DFT results

r2SCAN predicts that the nitrogen–rhenium complex (N_Se–Re_W) in 2H-WSe2 in P63/mmc (remark: at or just beyond a band edge in HSE06) has a trap level E_t − E_v (-/0) of 1.26 eV.

r2SCAN gives Ca6MnN5 (calcium manganese nitride) in P63/mcm a formation energy per atom of -1.02 eV/atom.

r2SCAN predicts that Rb4KAg3F12 (rubidium potassium silver fluoride) in I4/mmm has a largest local spin moment inside an integration sphere of 0.83 μ_B.

r2SCAN predicts that Li2BeSiSe4 in I-4 has a basal-plane hole effective mass of 0.89 m0 and an effective hole mass along the crystallographic c axis of 0.54 m0.

r2SCAN+rVV10 predicts that AgCuIn2Te4 (silver copper indium telluride) in I-42m (absolute temperature 300 K) has a cubic anharmonicity of the forces at classical thermal amplitudes as a percentage of the harmonic term of 23, a percent 4-phonon contribution to τ⁻¹ of heat-carrying phonons of 24 and a Wigner coherence term as a percentage of total κ_L of 3.

r2SCAN+rVV10 predicts that Sr3Au4Bi4 intermetallic in Immm has an electron occupation of the 5d subshell per gold atom of 9.8, a gold 5d band centre (filled states only, Fermi level at zero) of -4.62 eV, an electron occupation of the 6s subshell per bismuth atom of 1.9, a bismuth 6s band centre (filled states only, Fermi level at zero) of -11.01 eV, an electron occupation of the 6p subshell per bismuth atom of 3.9 and a bismuth 6p band centre (filled states only, Fermi level at zero) of -2.84 eV.

r2SCAN+U gives Sr7Mn7O20 (strontium manganese oxide) in P2/m an average volume of strontium atoms by Bader partitioning of 14.9 Å3, an average volume of manganese atoms by Bader partitioning of 7.3 Å3 and an average volume of oxygen atoms by Bader partitioning of 11.7 Å3.

r2SCAN+rVV10 with HSE06 band edges gives Tb on Zn's site in MgZnTe2 in P-4m2 (in the growth that favours it most) (remark: further charges may be stable) a formation energy (charge +1, Fermi level at VBM) of -0.11 eV, a formation energy (charge 0, Fermi level at VBM) of 2.21 eV and a formation energy (charge -1, Fermi level at VBM) of 5.08 eV.

r2SCAN with HSE06 band edges gives phosphorus on the aluminum site (P_Al) in Ga3AlP4 (gallium aluminum phosphide) in I-42m an unpaired electron number in the q = +2 state of 0.00, an unpaired electron number in the q = +1 state of 1, an unpaired electron number in the q = 0 state of 0.00 and an unpaired electron number in the q = -1 state of 1.

r2SCAN predicts that Ba2VO3(PO4) in Cm has an electron occupation of the 2p subshell per oxygen atom of 5.0 and a VBM-referenced center of mass of the occupied O 2p partial DOS of -2.16 eV.

PBEsol+U predicts that Ag3P2O7 in Imma has an ω_LO,max of 1128 cm^-1.

r2SCAN gives Ra2ZnF6 (radium zinc fluoride) in I4/mmm a calculated smallest valence-to-conduction band separation at the same k-point of 6.33 eV and a calculated E_gap with SO coupling of 5.50 eV.

r2SCAN gives Ce5Rh4 intermetallic in Pnma a magnetic polarization J of 0.25 T and a Fermi-level spin polarization of 58 %.

r2SCAN+U+rVV10 predicts that Ni(NH3)6(I3)2 in C2/c has an average net Bader charge per Ni atom of 1.24 e, an average net Bader charge per N atom of -1.14 e, an average net Bader charge per H atom of 0.40 e and an average net Bader charge per I atom of -0.26 e.

Experimentally, unstrained Cu2HgGeS4 (high-temperature orthorhombic, Pmn21) has a band gap of 1.6 eV. HSE06 gives stannite Cu2HgGeS4 (strained +3.38% in shear between [001] and [110]) a calculated band gap of 1.10 eV.

HSE06 gives ZrVO4 (zirconium vanadium oxide) in P2/c (ferromagnetic) a magnetization M of 0.17 μ_B/atom.

PBEsol predicts that CoPd intermetallic in Cmcm has a mean spin polarization of the phonon-limited electrical conductivity of 94 %, a maximum spin polarization of the phonon-limited current over all directions of 95 %, a magnitude of the mean spin polarization P of the phonon-limited conductivity of 94 % and a minimum eigenvalue of the electron-phonon resistivity tensor ρ_e-ph at 300 K of 3.41 micro-ohm cm.

r2SCAN + SOC gives electron carriers in CaSeO4·2H2O in C2/c a maximum PF/τ at 300 K of 3.2 ×10¹⁰ W/(m K² s), a maximum PF/τ at 600 K of 8.7 ×10¹⁰ W/(m K² s) and a maximum PF/τ at 900 K of 15 ×10¹⁰ W/(m K² s).

r2SCAN gives KAgCO3 in Ibca a r.m.s. amplitude of vibration of carbon parallel to the a axis at 298 K of 0.108 angstrom, a u_rms(C) along b at 298 K of 0.118 angstrom, an rms displacement of C along c at 298 K of 0.100 angstrom, a r.m.s. amplitude of vibration of oxygen parallel to the a axis at 298 K of 0.133 angstrom, a u_rms(O) along b at 298 K of 0.141 angstrom and an rms displacement of O along c at 298 K of 0.111 angstrom.

PBEsol gives BaWSe4 (barium tungsten selenide) in I41/amd a lowest ω_opt(Γ) (< 0 if imaginary) of -25.87 cm^-1.

HSE06 gives Li3ClI2 in Imm2 a calculated E_g (direct) of 5.250 eV.

r2SCAN gives Ta2RuPd6 intermetallic in C2/m a 5d-projected local density of states at the Fermi level per eV per tantalum atom of 0.86, a 4d-projected local density of states at the Fermi level per eV per ruthenium atom of 1.22 and a 4d-projected local density of states at the Fermi level per eV per palladium atom of 0.37.

r2SCAN gives NiIrAs in P4/nmm (remark: metallic, and in good metals electrons carry most of the heat) a Pugh ratio (K/G) of 3.77, a speed of longitudinal sound waves of 4.75 km/s, a transverse elastic wave velocity v_t of 2.10 km/s, an average elastic wave velocity v_m of 2.37 km/s, a Debye temperature θ_D of 298 K and a minimum phonon thermal conductivity of 0.89 W m-1 K-1.

SevenNet-l3i5 (machine-learned potential) gives Zn5SSe3Te in R3m an elastic tensor component C44 of 16.30 GPa, a Poisson's ratio (Voigt–Reuss–Hill average) of 0.348, a longitudinal sound velocity v_l (polycrystalline) of 4.031 km/s, a transverse wave speed c_T in a polycrystalline solid of 1.947 km/s and a Θ_D (elastic) of 225.6 K.